Crystal & Space group & Case & Method & Remark & Result \\
\hline
VAs2 & C2/m & - & r2SCAN+rVV10 & - & magnetic moment 0.0 μ_B/atom \\
Ag2GaAlS4 & I-4 & - & derived from r2SCAN and from the RPA on formation and cohesion (on r2SCAN's orbitals) & - & RPA–DFT formation energy discrepancy 0.03 eV per atom \\
La2RhCuAs2O2 & P-4m2 & - & DFT (r2SCAN) & - & absorption cross section per unit volume of a small sphere in water from 400 to 700 nm 13 μm²/μm³; absorption cross section per unit volume of a small sphere in water from 700 to 1350 nm 14 μm²/μm³ \\
Cu$_{2}$Ta$_{4}$O$_{11}$ & No. 15 & - & DFT (r2SCAN) & - & convex hull distance ΔE$_{hull}$ 34 meV atom⁻¹; cohesive energy E$_{c}$ 6.77 eV per atom; density 8.18 g/cm³; E$_{form}$ (SOC) -2.597 eV per atom \\
C15H12Br2N2O3 & Cc & - & r2SCAN+rVV10 & - & C–Br nearest-neighbor distance 1.89 Å \\
Y2NiAl7 & I41md & - & DFT (r2SCAN) & - & orbital-resolved DOS at E$_{F}$ for Y 4d (eV⁻¹ per Y atom) 0.40; orbital-resolved DOS at E$_{F}$ for Ni 3d (eV⁻¹ per Ni atom) 0.17; orbital-resolved DOS at E$_{F}$ for Al 3p (eV⁻¹ per Al atom) 0.14 \\
Rh(111) on LaScO3(100) (orthorhombic perovskite structure) & - & - & r2SCAN+rVV10 & this method failed a lab check: a work of adhesion's change between two substrates & W$_{sep}$ 1.61 J m⁻²; work of adhesion W$_{ad}$ (at most 2γ_metal) 1.61 J m⁻²; θ$_{c}$ 113 ° \\
In$_{2}$Al$_{5}$P$_{6}$As & No. 160 & +0.75% biaxial strain in the (11-20) plane & DFT (PBEsol) & doubtful & CBM effective mass 0.35 m₀ \\
AgCuBi$_{2}$O$_{2}$Se$_{2}$ & No. 115 & - & hybrid DFT (HSE06) & - & theoretical lowest direct bandgap 1.335 eV; hole effective mass (harmonic mean over directions) 0.464 m₀ \\
WMoPt2 & I4/mmm & - & DFT (r2SCAN) & - & room-temperature resistivity 29 μΩ cm \\
sillenite Bi$_{12}$TiO$_{20}$ & - & p-type carriers & r2SCAN with spin–orbit coupling & - & maximum PF/τ at 300 K 12 ×10¹⁰ W/(m K² s); maximum PF/τ at 600 K 22 ×10¹⁰ W/(m K² s); maximum PF/τ at 900 K 28 ×10¹⁰ W/(m K² s) \\
Sr$_{3}$P$_{6}$O$_{6}$N$_{8}$ & No. 147 & oxygen-site vacancy (VO), in equilibrium with the phases into which the crystal would decompose & r2SCAN with HSE06 band edges & further charges may be stable & defect formation energy ΔH$_{D}$,q (q = +2, E$_{F}$ = E$_{V}$) -0.71 eV; defect formation energy ΔH$_{D}$,q (q = +1, E$_{F}$ = E$_{V}$) -0.09 eV; defect formation energy ΔH$_{D}$,q (q = 0, E$_{F}$ = E$_{V}$) 1.10 eV \\
Li$_{3}$TiIn$_{4}$ & No. 123 & - & DFT (r2SCAN) & - & superconducting gap variation across the Fermi surface (r2SCAN, SOC-corrected where applicable) 70 %; clean-limit λ$_{L}$ (r2SCAN, SOC-corrected where applicable) 53 nm; clean-limit coherence length (r2SCAN, with any SOC correction) 560 nm; λ$_{ep}$⟨(ħω)²⟩ in r²SCAN, including any correction for spin–orbit coupling 153 meV²; ω$_{log}$ (r2SCAN, with any SOC correction) 10.4 meV \\
Co3Fe(PO4)4 & Pm & - & r2SCAN+U and HSE06 & - & wavenumber of the highest-lying longitudinal polar phonon 1233 cm⁻¹ \\
CuCo$_{4}$FeSe$_{8}$ & No. 216 & - & hybrid DFT (HSE06) & - & theoretical band gap 0.8 eV \\
ZnGaON & No. 29 & lithium-for-zinc substitution (LiZn) & hybrid DFT (HSE06) & further charges may be stable & (0/-) charge transition level above the VBM 0.83 eV; (0/-) charge transition level below the CBM 1.84 eV \\
Sc$_{6}$BiSb$_{2}$As$_{3}$ & No. 12 & - & DFT (r2SCAN) & - & modulus of rigidity 47.3 GPa; Young's modulus of elasticity 118 GPa; Poisson ratio 0.25; density 5.67 g/cm³; hydrostatic bulk modulus 79.4 GPa; universal anisotropy 0.63 \\
Rh$_{2}$CoAl & No. 225 & - & rMS-RPBEl & - & theoretical band gap 0.0 eV \\
CaHfSb$_{2}$ & No. 166 & - & r2SCAN+rVV10 & - & unscreened free-carrier plasma energy ħω_p 2.59 eV; minimum unscreened plasma energy over polarizations 2.12 eV; energy of the lowest plasmon mode 14.90 eV; opaque-surface solar absorptance α$_{sol}$ 57 %; visible light transmittance of a 10 nm film 48 %; width of the hyperbolic region 0.00 eV \\
AgCuCdSiTe$_{4}$ & No. 82 & aluminum-for-silicon substitution (AlSi), in the growth that favours it most & r2SCAN+rVV10 with HSE06 band edges & - & defect formation energy E^f for a mid-gap Fermi level 0.13 eV \\
orthorhombic perovskite PrGaO$_{3}$ & - & - & DFT (r2SCAN) & - & F$_{vib}$(50 K) 60 meV atom⁻¹; F$_{vib}$(100 K) 59 meV atom⁻¹; F$_{vib}$(200 K) 49 meV atom⁻¹; F$_{vib}$(298 K) 32 meV atom⁻¹; F$_{vib}$(600 K) -59 meV atom⁻¹; F$_{vib}$(1000 K) -235 meV atom⁻¹ \\
Al$_{4}$CO$_{4}$ & No. 36 & oxygen-site vacancy (VO), site 4a at 0 0.2 0.84, in the growth that favours it most & r2SCAN with HSE06 band edges & - & defect formation energy E^f for a mid-gap Fermi level 1.41 eV \\
Fe2Ni5Pt5 & C2/m & - & DFT (r2SCAN) & - & site-projected magnetic moment of Fe 3.32 Bohr magnetons \\
CaSi$_{2}$B$_{2}$O$_{8}$ & No. 2 & - & hybrid DFT (HSE06) & - & theoretical band gap 8.0 eV \\